Calculated properties

[HSE06] Cd2GeTe4 (I-42m): volume of the unit cell (Z = 2) = 500.1 Å³
[SevenNet-0 (machine-learned potential)] Ta-V-Au compound TaVAu6 (Cmmm, orthorhombic): volume of the unit cell (16 atoms) = 279.7 Å³, volume per atom = 17.48 Å³
[r²SCAN+rVV10] Hg3BeSe4 (mercury beryllium selenide) (I-42m, tetragonal): cell volume = 405.8 Å³, number of atoms in the cell = 16
[r2SCAN] ordered MgSiAs0.5P1.5 (C2, monoclinic): volume of the unit cell = 342.2 Å³, number of atoms in the cell = 16, volume per atom = 21.39 Å³
[PET-OMat-S (machine-learned potential)] SnGePb8 (Imm2): unit cell volume = 812.3 Å³, number of formula units Z = 2, volume per atom = 40.62 Å³
[r2SCAN] In2NbVO8 (indium niobium vanadium oxide) (Amm2, orthorhombic): cell volume V = 340.4 Å³, number of formula units Z = 2
[r2SCAN] zinc-blende GaSb (F-43m): unit cell volume (Z = 4) = 230.9 Å³, volume per atom = 28.86 Å³
[PBE+D3] Bi2SSe2 (R-3m): conventional cell volume (hexagonal axes) = 421.9 Å³, number of formula units Z = 3